DFT results

Task: estimate the DFT-r2SCAN result for thorium oxide telluride (ThOTe) (P4/nmm, #129).
Answer: incompressibility 35 GPa

Q: What does r²SCAN+rVV10 give for TlAgAcCl₅ (C2/c, #15)?
A: The formation enthalpy is -1.83 eV atom⁻¹.

Task: estimate the r²SCAN+rVV10 result for Ti₂GaC(0001) deposited on BeO(0001)A (remark: this method failed a lab check: work of separation).
Answer: work of separation 3.26 J m-2

Q: What does DFT-r2SCAN give for RbRh₅S₈ (C2/m, #12)?
A: The n-type DOS effective mass is 5.6 m₀, the N_c at 300 K is 3.3e+20 cm^-3, the energy separation to the next conduction band is 0.14 eV, the hole eff. mass is 1.7 m₀, the effective hole mass for density of states calculations is 3.1 m₀ and the effective density of states in the valence band at 300 K is 1.4e+20 cm^-3.

Q: What does r²SCAN with HSE06 band edges give for the point defect Si_N in Th3P4-type trihafnium tetranitride (reservoirs: phases into which the host would decompose)?
A: The defect formation energy of the +3 charge state for E_F at the valence band edge is 7.14 eV, the defect formation energy of the +2 charge state for E_F at the valence band edge is 8.46 eV, the defect formation energy of the +1 charge state for E_F at the valence band edge is 9.15 eV, the defect formation energy of the 0 charge state for E_F at the valence band edge is 10.72 eV and the defect formation energy of the -1 charge state for E_F at the valence band edge is 11.89 eV.

Task: estimate the DFT-r2SCAN result for V2Fe2Au (P4/mbm).
Answer: Curie point temperature 1190 K, T_MF 1990 K, asymptotic Curie temperature -4020 K and total magnon bandwidth W_mag 650 meV

Q: What does rev-vdW-DF2 give for ZrVS₃Se (P3m1, #156) (keeping the ZrSnS₃Se lattice)?
A: The calculated band gap E_g is 0.00 eV.

Task: estimate the DFT-HSE06 result for Fr₃CuAg₂Bi₂ (C2/m, #12).
Answer: electron band mass 0.17 m₀

Q: What does r²SCAN+rVV10 give for SrCa₂YbSb₂O (I4mm, #107)?
A: The imaginary part of the dielectric constant due to interband transitions at 3 eV is 9.4 and the imaginary part of the dielectric constant due to interband transitions at 5 eV is 7.7.

Task: estimate the r²SCAN+rVV10 result for rhombohedral GST427.
Answer: n-type DOS effective mass 0.71 m₀, N_c at 300 K 1.5e+19 cm^-3, energy separation to the next conduction band 0.00 eV, hole eff. mass 0.076 m₀, effective hole mass for density of states calculations 0.10 m₀ and effective density of states in the valence band at 300 K 8.4e+17 cm^-3

Task: estimate the the study of a defect in DD-RSH-CAM (with r²SCAN+rVV10's lattice and size correction) result for the point defect Hᵢ in Na₂SrO₂ (P3̄m1, #164).
Answer: E_A − E_VBM of the defect (DD-RSH-CAM) 4.50 eV, depth of the deepest CTL from the closest band edge (DD-RSH-CAM functional) 1.74 eV, interstitial H donor level below the CBM (DD-RSH-CAM) 1.74 eV and DD-RSH-CAM formation energy of H_i⁺ at the VBM referenced to H₂ gas -3.13 eV

Task: estimate the r²SCAN+rVV10 result for amorphous 71.8SiO₂–17.6B₂O₃–10.6ZrO₂ (mol%) (remark: a learned potential made the glass; this method failed its lab check; its conductivities tend to be low).
Answer: Allen–Feldman thermal conductivity κ_AF at 300 K 0.705 W/(m·K) and thermal diffusivity α at 300 K 0.422 mm²/s

Q: What does DFT-r2SCAN give for Ca₂InVO₆ (P2₁/c, #14) (temperature: 300 K)?
A: The phonon frequency at which cumulative κ_lat reaches 50% of the total is 69 cm^-1 and the phonon frequency at which cumulative κ_lat reaches 90% of the total is 218 cm^-1.

Task: estimate the DFT-r2SCAN result for CsPSSe₂ (Immm, #71).
Answer: lowest optical phonon frequency at Γ (imaginary shown as negative) 28.19 cm^-1

Q: What does DFT-HSE06 give for MgYGaGe₂ (P3m1, #156)?
A: The D(E) averaged from about 0.2 eV below to about 0.2 eV above E_F is 0.104 states/eV per atom, the Hill-averaged shear modulus G_H is 45.73 GPa, the VRH Young's modulus is 112.0 GPa, the c11 is 130.8 GPa, the c12 is 40.30 GPa and the c13 is 37.41 GPa.

Q: What does MACE-MPA-0 (machine-learned potential) give for SnGeSe₄ (P4̄2c, #112) (remark: without LO-TO splitting)?
A: The ω_max(Γ) is 258 cm^-1.

Task: estimate the DFT-r2SCAN result for D022-TiGa3 (I4/mmm).
Answer: orbital-resolved DOS at E_F for Ti 3d (eV⁻¹ per Ti atom) 0.88, orbital-resolved DOS at E_F for Ga 4s (eV⁻¹ per Ga atom) 0.017 and orbital-resolved DOS at E_F for Ga 4p (eV⁻¹ per Ga atom) 0.12

Q: What does DFT-r2SCAN give for ScNiZnIn (F4̄3m, #216)?
A: The imaginary part of the dielectric constant due to interband transitions at 0.5 eV is 19, the imaginary part of the dielectric constant due to interband transitions at 0.75 eV is 24, the imaginary part of the dielectric constant due to interband transitions at 1 eV is 34, the imaginary part of the dielectric constant due to interband transitions at 1.25 eV is 33, the imaginary part of the dielectric constant due to interband transitions at 1.5 eV is 28 and the imaginary part of the dielectric constant due to interband transitions at 2 eV is 12.

Q: What does OFR2 give for SrCaCl₂Br₂ (P1̄, #2)?
A: The formation enthalpy is -2.47 eV atom⁻¹.

Q: What does DFT-r2SCAN give for beryllium telluride (BeTe) (P4₂/mnm, #136)?
A: The atomic volume is 23.8 Å^3/atom.

Q: What does DFT-r2SCAN give for Th₂Ru₂Tl (Cmmm, #65)?
A: The density of states at the Fermi energy is 0.69 per eV per atom.

Q: What does DFT-r2SCAN give for mercury(I) tungstate (Hg₂WO₄) (C2/c, #15)?
A: The incompressibility is 65 GPa.

Task: estimate the DFT-r2SCAN result for CoSn-type iron monostannide (temperature: 300 K) (remark: metallic, and in good metals electrons carry most of the heat; the lattice part leaves out scattering by electrons, so may be too high).
Answer: electronic thermal conductivity at 300 K from the Wiedemann–Franz law (PBEsol) 24 W/(m·K), κ_ph ∥ a 6.2 W/(m·K), κ_ph ∥ b 6.2 W/(m·K) and κ_ph ∥ c 6.0 W/(m·K)

Task: estimate the DFT-PBEsol result for CrB-type YGe (Cmcm, #63) (uniaxially strained by -2.4% along [100]).
Answer: lowest optical phonon frequency at Γ (imaginary shown as negative) 110.3 cm^-1